Within r2SCAN meta-GGA, MgNi2Zn3 (space group P6/mmm) is found to have a partial DOS of Ni 3d states at E_F per eV and Ni atom of 0.64 and a partial DOS of Zn 3d states at E_F per eV and Zn atom of 0.013.
Bi2Ni2Sr (space group No. 11) was studied in r2SCAN meta-GGA, where its partial DOS of Sr 4d states at E_F per eV and Sr atom equals 0.35, its partial DOS of Ni 3d states at E_F per eV and Ni atom equals 0.68, its partial DOS of Bi 6s states at E_F per eV and Bi atom equals 0.040 and its partial DOS of Bi 6p states at E_F per eV and Bi atom equals 0.42.
Within r2SCAN meta-GGA, Zr8Ge2C3N3 (space group No. 164) is found to have a partial DOS of Zr 4d states at E_F per eV and Zr atom of 0.46, a partial DOS of Ge 4s states at E_F per eV and Ge atom of 0.022, a partial DOS of Ge 4p states at E_F per eV and Ge atom of 0.27, a partial DOS of C 2p states at E_F per eV and C atom of 0.086 and a partial DOS of N 2p states at E_F per eV and N atom of 0.093.
SrC8 (space group P6/mmm) was studied in r2SCAN meta-GGA, where its partial DOS of Sr 4d states at E_F per eV and Sr atom equals 0.39 and its partial DOS of C 2p states at E_F per eV and C atom equals 0.16.
Within r2SCAN+rVV10, Bi2In6Rh (space group No. 189) is found to have a partial DOS of Rh 4d states at E_F per eV and Rh atom of 0.42, a partial DOS of In 5s states at E_F per eV and In atom of 0.13, a partial DOS of In 5p states at E_F per eV and In atom of 0.23, a partial DOS of Bi 6s states at E_F per eV and Bi atom of 0.060 and a partial DOS of Bi 6p states at E_F per eV and Bi atom of 0.41.
Within r2SCAN meta-GGA, Ta2V3Sn (space group P63/mmc) is found to have a partial DOS of Ta 5d states at E_F per eV and Ta atom of 1.03, a partial DOS of V 3d states at E_F per eV and V atom of 1.48, a partial DOS of Sn 5s states at E_F per eV and Sn atom of 0.049 and a partial DOS of Sn 5p states at E_F per eV and Sn atom of 0.21.
In2PdPr (space group No. 107) was studied in r2SCAN meta-GGA, where its partial DOS of Pr 5d states at E_F per eV and Pr atom equals 0.66, its partial DOS of Pd 4d states at E_F per eV and Pd atom equals 0.18, its partial DOS of In 5s states at E_F per eV and In atom equals 0.028 and its partial DOS of In 5p states at E_F per eV and In atom equals 0.39.
PtPd4Ba2Sb3 (space group No. 115) was studied in r2SCAN meta-GGA, where its partial DOS of Ba 5d states at E_F per eV and Ba atom equals 0.41, its partial DOS of Pd 4d states at E_F per eV and Pd atom equals 0.39, its partial DOS of Pt 5d states at E_F per eV and Pt atom equals 0.78, its partial DOS of Sb 5s states at E_F per eV and Sb atom equals 0.037 and its partial DOS of Sb 5p states at E_F per eV and Sb atom equals 0.65.
Within r2SCAN meta-GGA, Au6YCa (space group No. 12) is found to have a partial DOS of Ca 3d states at E_F per eV and Ca atom of 0.31, a partial DOS of Y 4d states at E_F per eV and Y atom of 0.64 and a partial DOS of Au 5d states at E_F per eV and Au atom of 0.061.
Within r2SCAN meta-GGA, Mo6WV5 (space group No. 71) is found to have a partial DOS of V 3d states at E_F per eV and V atom of 0.50, a partial DOS of W 5d states at E_F per eV and W atom of 0.26 and a partial DOS of Mo 4d states at E_F per eV and Mo atom of 0.38.
Within r2SCAN meta-GGA, Ga4Au3CuCa2 (space group No. 115) is found to have a partial DOS of Ca 3d states at E_F per eV and Ca atom of 0.41, a partial DOS of Cu 3d states at E_F per eV and Cu atom of 0.12, a partial DOS of Au 5d states at E_F per eV and Au atom of 0.11, a partial DOS of Ga 4s states at E_F per eV and Ga atom of 0.051 and a partial DOS of Ga 4p states at E_F per eV and Ga atom of 0.53.
TiRhPt4 (space group C2/m) was studied in r2SCAN meta-GGA, where its partial DOS of Ti 3d states at E_F per eV and Ti atom equals 0.44, its partial DOS of Rh 4d states at E_F per eV and Rh atom equals 1.44 and its partial DOS of Pt 5d states at E_F per eV and Pt atom equals 0.60.